Simulation summary

compound & space group & case & method & remark & result & expt. \\
\hline
neodymium scandium oxide (NdScO$_{3}$) & Pnma & - & r²SCAN & - & vibrational entropy at 50 K 6.5 J/(mol K); vibrational entropy at 100 K 24.5 J/(mol K); vibrational entropy at 200 K 66.0 J/(mol K); vibrational entropy at 298 K 102.5 J/(mol K); vibrational entropy at 600 K 179.5 J/(mol K); vibrational entropy at 1000 K 240.5 J/(mol K) & - \\
TiV$_{2}$S$_{5}$Te & P3m1 & - & PBEsol+DMFT & - & electronic specific heat coefficient 36.135 mJ/(mol K²) & - \\
Ni$_{2}$Se$_{3}$ & R$\bar{3}$c & (10$\bar{1}$1) face, 7.5 Å film & PBEsol+DMFT & - & electronic specific heat coefficient 11.930 mJ/(mol K²) & - \\
TaBa$_{2}$N$_{3}$ & C2/c & - & r2SCAN, quasi-harmonic to first order, at constant pressure, with the electrons' part, if any & - & C$_{p}$(300 K) from r2SCAN 125.4 J/(mol K) & - \\
Sn$_{2}$AlInBa$_{3}$ & Imm2 & - & r²SCAN & - & hull distance 9 meV per atom; cohesive energy of the solid 3.35 eV per atom; density of states at the Fermi energy 0.36 per eV per atom; band-structure Sommerfeld coefficient γ$_{band}$ 5.88 mJ/(mol K²); ρ$_{calc}$ 5.04 g/cm^3; formation enthalpy with spin-orbit coupling -0.697 eV per atom & - \\
Ni$_{2}$MgGe$_{2}$ & I4/mmm & - & r²SCAN & - & hull distance 101 meV per atom; cohesive energy of the solid 3.98 eV per atom; density of states at the Fermi energy 0.52 per eV per atom; band-structure Sommerfeld coefficient γ$_{band}$ 6.10 mJ/(mol K²); ρ$_{calc}$ 6.31 g/cm^3 & - \\
Zr$_{3}$Mg & I4/mmm & - & r²SCAN & - & hull distance 51 meV per atom; cohesive energy of the solid 4.66 eV per atom; density of states at the Fermi energy 0.79 per eV per atom; band-structure Sommerfeld coefficient γ$_{band}$ 7.48 mJ/(mol K²); ρ$_{calc}$ 5.51 g/cm^3 & - \\
Cu$_{5}$Zn$_{8}$:Sn (8 Sn_Zn per 16 Zn sites) & - & - & r²SCAN & it fails the test of stability & reaction volume change ΔV/V$_{0}$ (elements → compound) 0.678 %; formation enthalpy ΔH$_{f}$ 0.0361 eV/atom; formation energy relative to competing phases 0.11 eV/atom & - \\
Sn$_{2}$In$_{3}$PtY$_{3}$ & P$\bar{6}$2m & - & r²SCAN & - & hull distance 24 meV per atom; cohesive energy of the solid 4.32 eV per atom; density of states at the Fermi energy 0.49 per eV per atom; band-structure Sommerfeld coefficient γ$_{band}$ 10.44 mJ/(mol K²); ρ$_{calc}$ 7.90 g/cm^3; formation enthalpy with spin-orbit coupling -0.793 eV per atom & - \\
InHfMg$_{2}$ & P4/mmm & - & r²SCAN & - & hull distance 2 meV per atom; cohesive energy of the solid 3.18 eV per atom; density of states at the Fermi energy 0.40 per eV per atom; band-structure Sommerfeld coefficient γ$_{band}$ 3.76 mJ/(mol K²); ρ$_{calc}$ 6.75 g/cm^3; formation enthalpy with spin-orbit coupling -0.138 eV per atom & - \\
L12 AlCu$_{3}$ & Pm$\bar{3}$m & - & r²SCAN & - & C$_{V}$ at 50 K 21.2 J/(mol K); C$_{V}$ at 100 K 57.2 J/(mol K); C$_{V}$ at 200 K 84.8 J/(mol K); C$_{V}$ at 298 K 92.4 J/(mol K); C$_{V}$ at 600 K 98.0 J/(mol K); C$_{V}$ at 1000 K 99.2 J/(mol K) & AlCu3 (phase not stated): heat capacity = 96.4 J/(mol K) (298 K) \\
Al$_{2}$IrCo$_{3}$Mn$_{2}$ & P$\bar{4}$m2 & - & r²SCAN & - & hull distance 37 meV per atom; cohesive energy of the solid 4.83 eV per atom; density of states at the Fermi energy 0.40 per eV per atom; band-structure Sommerfeld coefficient γ$_{band}$ 7.60 mJ/(mol K²); ρ$_{calc}$ 9.20 g/cm^3; formation enthalpy with spin-orbit coupling -0.464 eV per atom & - \\
Cu$_{2}$CaGe$_{2}$ & P4/nmm & - & r²SCAN & - & hull distance 46 meV per atom; cohesive energy of the solid 3.89 eV per atom; density of states at the Fermi energy 0.35 per eV per atom; band-structure Sommerfeld coefficient γ$_{band}$ 4.10 mJ/(mol K²); ρ$_{calc}$ 6.02 g/cm^3 & - \\
half-Heusler LiCdAs & F-43m & - & r²SCAN & - & vibrational entropy at 50 K 13.2 J/(mol K); vibrational entropy at 100 K 36.9 J/(mol K); vibrational entropy at 200 K 76.2 J/(mol K); vibrational entropy at 298 K 103.2 J/(mol K); vibrational entropy at 600 K 153.6 J/(mol K); vibrational entropy at 1000 K 191.4 J/(mol K) & - \\
Co$_{7}$Zr$_{4}$Ge$_{6}$ & Im$\bar{3}$m & - & r²SCAN & - & hull distance 0.0 meV per atom; cohesive energy of the solid 5.19 eV per atom; density of states at the Fermi energy 0.40 per eV per atom; band-structure Sommerfeld coefficient γ$_{band}$ 16.0 mJ/(mol K²); ρ$_{calc}$ 8.32 g/cm^3 & - \\
lead aluminate (PbAl$_{2}$O$_{4}$) & Ama2 & - & r2SCAN, harmonic, at constant volume & - & C$_{v}$ (r2SCAN, harmonic, T = 298 K) 123.2 J/(mol K) & - \\
NbPrNaKO$_{5}$ & P4/nmm & - & r²SCAN & - & vibrational entropy at 50 K 18.9 J/(mol K); vibrational entropy at 100 K 62.1 J/(mol K); vibrational entropy at 200 K 146.7 J/(mol K); vibrational entropy at 298 K 213.3 J/(mol K); vibrational entropy at 600 K 352.8 J/(mol K); vibrational entropy at 1000 K 462.6 J/(mol K) & - \\
InNi$_{2}$V$_{2}$ & P4/mbm & double counting: fixed, bands: pbesol, kelvin: 600 & PBEsol+DMFT at 600 K with a fixed double counting & - & DMFT magnetic-ion character of the band-edge states (lesser of the two edge values, 0 if there is no gap or a broad band defines it) 0.00 %; electronic heat capacity coefficient by DMFT 21.0 mJ/(mol K²) & - \\
Co$_{2}$MgCaSi$_{2}$ & P$\bar{3}$m1 & at 9 GPa & PBEsol+DMFT & - & electronic specific heat coefficient 16.848 mJ/(mol K²) & - \\
NbMg$_{14}$Y & Amm2 & - & r²SCAN & - & hull distance 98 meV per atom; cohesive energy of the solid 2.08 eV per atom; density of states at the Fermi energy 0.45 per eV per atom; band-structure Sommerfeld coefficient γ$_{band}$ 17.0 mJ/(mol K²); ρ$_{calc}$ 2.36 g/cm^3 & - \\
CsCl-type TlNd & - & - & r²SCAN & - & vibrational entropy at 50 K 27.4 J/(mol K); vibrational entropy at 100 K 55.4 J/(mol K); vibrational entropy at 200 K 88.2 J/(mol K); vibrational entropy at 298 K 107.6 J/(mol K); vibrational entropy at 600 K 142.4 J/(mol K); vibrational entropy at 1000 K 167.8 J/(mol K) & - \\
Nb$_{2}$TaTi$_{4}$ & P$\bar{1}$ & - & r²SCAN & - & hull distance 57 meV per atom; cohesive energy of the solid 5.60 eV per atom; density of states at the Fermi energy 1.42 per eV per atom; band-structure Sommerfeld coefficient γ$_{band}$ 23.38 mJ/(mol K²); ρ$_{calc}$ 7.54 g/cm^3; formation enthalpy with spin-orbit coupling 0.053 eV per atom & - \\
Pt$_{2}$Pd$_{3}$Ba$_{8}$ & C2/m & - & r²SCAN & - & hull distance 27 meV per atom; cohesive energy of the solid 3.67 eV per atom; density of states at the Fermi energy 0.49 per eV per atom; band-structure Sommerfeld coefficient γ$_{band}$ 14.8 mJ/(mol K²); ρ$_{calc}$ 5.51 g/cm^3; formation enthalpy with spin-orbit coupling -0.565 eV per atom & - \\
CrInBr$_{2}$F & P4/mmm & - & r2SCAN+U+rVV10 & - & hull distance 26 meV per atom; density of states at the Fermi energy 0.08 per eV per atom; band-structure Sommerfeld coefficient γ$_{band}$ 1.00 mJ/(mol K²); ρ$_{calc}$ 4.92 g/cm^3 & - \\
In$_{2}$Mn$_{3}$Cl$_{8}$ & C2/m & - & r2SCAN+U+rVV10 & - & vibrational entropy at 50 K 92 J/(mol K); vibrational entropy at 100 K 218 J/(mol K); vibrational entropy at 200 K 404 J/(mol K); vibrational entropy at 298 K 525 J/(mol K); vibrational entropy at 600 K 748 J/(mol K); vibrational entropy at 1000 K 911 J/(mol K) & - \\
YRu2AlSi & I4mm & - & PBEsol+DMFT & - & electronic specific heat coefficient 2.655 mJ/(mol K²) & - \\
A15 trivanadium silicide (V3Si) & Pm$\bar{3}$n & - & r²SCAN & - & hull distance 0.0 meV per atom; cohesive energy of the solid 5.18 eV per atom; density of states at the Fermi energy 1.21 per eV per atom; band-structure Sommerfeld coefficient γ$_{band}$ 11.40 mJ/(mol K²); ρ$_{calc}$ 5.87 g/cm^3 & Sommerfeld coefficient = 58 mJ/(mol K²) (A15, non-transforming cubic sample, normal state in 18-19 T field, low-temperature specific heat), density = 5.706 g/cm³ (X-ray) \\
Sn$_{3}$CuAg$_{4}$Se$_{8}$ & C2/m & - & r²SCAN & - & hull distance 35 meV per atom; cohesive energy of the solid 3.12 eV per atom; density of states at the Fermi energy 0.28 per eV per atom; band-structure Sommerfeld coefficient γ$_{band}$ 10.7 mJ/(mol K²); ρ$_{calc}$ 6.93 g/cm^3; formation enthalpy with spin-orbit coupling -0.276 eV per atom & - \\
Al$_{4}$Co & I4/mmm & +2.25% shear strain between [110] and [001] & PBEsol+DMFT & - & electronic specific heat coefficient 5.865 mJ/(mol K²) & - \\
RhPTe & P2$_{1}$3 & - & PET-OMAD-S (machine-learned potential) & - & lowest ω$_{opt}$(Γ) (< 0 if imaginary) 103.4 cm⁻¹; average linear CTE at 300 K 7.117 ppm/K; mode-averaged Grüneisen parameter at T = 300 K 1.432; heat capacity at constant pressure (300 K) 68.40 J/(mol K); entropy at 298.15 K 83.13 J/(mol K) & - \\
CoMnFe$_{2}$Sr$_{2}$Si$_{4}$ & C222 & - & PBEsol+DMFT & - & electronic specific heat coefficient 40.40 mJ/(mol K²) & - \\
ZnRhMn & Cm & - & r²SCAN & - & hull distance 0.0 meV per atom; cohesive energy of the solid 3.79 eV per atom; density of states at the Fermi energy 0.35 per eV per atom; band-structure Sommerfeld coefficient γ$_{band}$ 2.49 mJ/(mol K²); ρ$_{calc}$ 8.98 g/cm^3 & - \\